Computed values

Within r²SCAN+rVV10, NbAsS5 (P-1) is found to have a conventional cell volume of 1270 Å³ and a number of atoms in the cell of 56.
WMo3N4 (P3m1) was studied in DFT-HSE06, where its volume of the unit cell equals 92.20 Å³ and its number of formula units Z equals 1.
the cesium iron oxide Cs₂FeO₃ (C2/c) was studied in DFT-r2SCAN, where its unit cell volume (24 atoms) equals 461.3 Å³ and its volume per atom equals 19.22 Å³.
Within DFT-r2SCAN, YMgNi2 (Amm2) is found to have a cell volume V of 142.3 Å³ and a number of formula units Z of 2.
AlLiS₄Si (I-4) was studied in MS0, where its conventional cell volume equals 298.4 Å³ and its number of formula units Z equals 2.
Within DFT-r2SCAN, strontium tungsten oxide (SrWO₄) (Cmc2₁) is found to have a volume of the unit cell (Z = 4) of 323.5 Å³.
Within r²SCAN+D3(BJ), C₁₄H₁₀As₄ (P-1) is found to have a unit cell volume (Z = 1) of 343.0 Å³.
L12 Fe₃Pt was studied in DFT-r2SCAN, where its unit cell volume (Z = 1) equals 52.51 Å³.